Computed values

the lanthanum scandium tantalum oxide LaScTa2O8 [C2, No. 5] (biaxial ε∥ = -3%, (100) plane) was studied in PBEsol, where its volume equals 11.8 Å³/atom.
the scandium chromium oxide ScCrO2 [P2/c, No. 13] was studied in r2SCAN, where its density equals 4.07 g/cm³, its energy above competing phases equals 189 meV/atom and its cohesive energy equals 6.03 eV/atom.